Calculated properties

- ordered PtSe0.25S0.75 (P-4m2): r2SCAN avg. Bader charge (Pt) 0.25 e, avg. Bader charge (Se) -0.06 e, avg. Bader charge (S) -0.31 e
- Ca2Pd4Ga3Si (P-4m2): r2SCAN avg. Bader charge (Ca) 1.44 e, avg. Bader charge (Pd) -0.94 e, avg. Bader charge (Ga) 0.23 e, avg. Bader charge (Si) 0.18 e
- AuVI6 (C2/m): r2SCAN+U+rVV10 avg. Bader charge (Au) 0.16 e, avg. Bader charge (V) 1.40 e, avg. Bader charge (I) -0.26 e
- SrCaYRuO6 (Pc): r2SCAN avg. Bader charge (Sr) 1.61 e, avg. Bader charge (Ca) 1.61 e, avg. Bader charge (Y) 2.19 e, avg. Bader charge (Ru) 2.15 e, avg. Bader charge (O) -1.26 e